r²SCAN+D3(BJ) gives HgF2 [Fm-3m] (remark: without LO-TO splitting) an ω_max(Γ) of 249 cm⁻¹.
r2SCAN predicts that intermetallic Ca2Ni3IrSn4 [No. 115] has a mean net atomic charge of Ca from Bader analysis of 1.42 e, a mean net atomic charge of Ni from Bader analysis of -0.56 e, a mean net atomic charge of Ir from Bader analysis of -1.23 e and a mean net atomic charge of Sn from Bader analysis of 0.02 e.
r2SCAN predicts that SrTa2F11 [Ibam] has a Fermi-level density of states g(EF) in the presence of SOC of 0.07 per eV per atom.
MVS gives diantimony triselenide [No. 167] a theoretical minimum direct energy gap of 1.041 eV. When Sb2Se3 (orthorhombic, Pnma) is measured, the smallest direct gap is 1.17 eV (298 K).
PBEsol+DMFT predicts that the niobium ruthenium germanide NbRu4Ge3 [No. 139] has a largest local d moment surviving at long times in the paramagnet of 0.128 μB, a largest equal-time local magnetic moment of any d shell of 1.628 μB and a quasiparticle mass enhancement factor m*/mb of 1.173.
r²SCAN+U gives the (110) surface of ZnMn3Al8O16 [P-4m2] (another cut) (remark: may be polar) a surface energy γ of 1.94 J/m^2.
r2SCAN predicts that intermetallic CoPd5Cu6 [No. 71] has an E_f of -0.07 eV per atom.
PBEsol+DMFT predicts that V6C3N [No. 146] (on the lattice of Ta6C3N) has a largest local d moment surviving at long times in the paramagnet of 0.352 μB, a largest equal-time local magnetic moment of any d shell of 1.907 μB and a quasiparticle mass enhancement factor m*/mb of 1.466.
r2SCAN predicts that intermetallic LaCo3 [No. 59] has an EFG Vzz (La) of -13.1 ×10²¹ V/m², an asymmetry parameter η of the La EFG tensor of 0.32, a magnitude of e²qQ/h at the La site of 65.1 MHz and a highest nuclear quadrupole resonance frequency of lanthanum of 13.8 MHz.
r2SCAN gives CaSn(BO3)2 [R-3] (at 300 K) a median phonon MFP for thermal transport of 54 nm, a median group velocity vg of the heat carriers of 3.5 km/s and a median lifetime of heat-carrying phonons of 12 ps.
r2SCAN gives ZrNbGe2Sb2 [No. 99] a shear modulus G of 85.0 GPa, a Young's modulus of 205 GPa, a transverse contraction ratio of 0.21, a density of 7.88 g cm⁻³, a bulk modulus of 117 GPa and a universal anisotropic index of 0.14.
r²SCAN+rVV10 gives the sodium calcium yttrium chloride NaCa2YCl8 [No. 10] an E_f of -2.65 eV per atom.
r2SCAN gives intermetallic MgZnAl2 [No. 119] a reflectivity (450 nm) of 86 %, a reflectivity (550 nm) of 86 %, a reflectivity (633 nm) of 83 % and a reflectivity (650 nm) of 82 %.
r²SCAN+U+rVV10 predicts that CoSeO3·H2O [No. 14] has a B0 of 34 GPa.
HSE06 gives Pb4CdS3Se2 [I4mm] (+0.75% biaxial strain in the (110) plane) a cell parameter a of 4.247 Å, a unit-cell parameter c of 29.95 Å, a density of 7.348 g cm⁻³, an avg. NN distance rNN of 2.804 Å, a d_min(Se–first shell) of 2.793 Å and a first-shell Se bond distance (max.) of 3.363 Å.
r2SCAN gives the lithium europium palladium silicide LiEu2Pd4Si3 [No. 115] a ⟨V_Bader⟩(Li) of 3.2 Å³, a ⟨V_Bader⟩(Eu) of 18.9 Å³, a ⟨V_Bader⟩(Pd) of 22.3 Å³ and a ⟨V_Bader⟩(Si) of 16.5 Å³.
r2SCAN predicts that intermetallic Sc7Hf [No. 225] has a Fermi-level density of states g(EF) in the presence of SOC of 1.56 per eV per atom and a cohesive energy with SOC of 4.15 eV per atom.
r²SCAN+SOC predicts that Ga4N3As [No. 156] (-3% uniaxial strain along [1-100]) has a mean atomic volume of 13.6 Å^3/atom.
r²SCAN+rVV10 predicts that the lanthanum yttrium phosphide La5YP6 [No. 12] has an elastic stiffness constant C44 of 63.2 GPa, an elastic stiffness constant C55 of 62.9 GPa, an elastic stiffness constant C66 of 50.2 GPa, an elastic stiffness constant C15 of -17.9 GPa, an elastic stiffness constant C25 of 17.8 GPa and an elastic stiffness constant C35 of 0.0 GPa.
r2SCAN gives trilithium vanadate [No. 31] a specific heat capacity at constant volume cV (T = 298 K) of 1.03 kJ/(kg K).
r2SCAN gives VNi2Ru [I-4m2] an EFG Vzz (V) of -2.31 ×10²¹ V/m², an asymmetry parameter η of the V EFG tensor of 0.00, a magnitude of e²qQ/h at the V site of 2.91 MHz, a highest nuclear quadrupole resonance frequency of vanadium of 0.624 MHz, an EFG Vzz (Ru) of 3.32 ×10²¹ V/m² and an asymmetry parameter η of the Ru EFG tensor of 0.00.
r²SCAN+D3(BJ)+SOC predicts that the (010) intermetallic AgCuAu2Sn2 surface [No. 67] (6.6 Å film) (remark: doubtful: it includes the strain energy of another functional's geometry) has a surface energy γ of 0.97 J/m^2.
r²SCAN+rVV10 gives Bi4Se3S3 [No. 26] a Bi–S nearest-neighbor distance of 2.69 Å and a Bi–Se nearest-neighbor distance of 2.72 Å.
r2SCAN gives intermetallic TiW7 [No. 166] a Fermi-level density of states g(EF) in the presence of SOC of 0.35 per eV per atom and a cohesive energy with SOC of 7.29 eV per atom.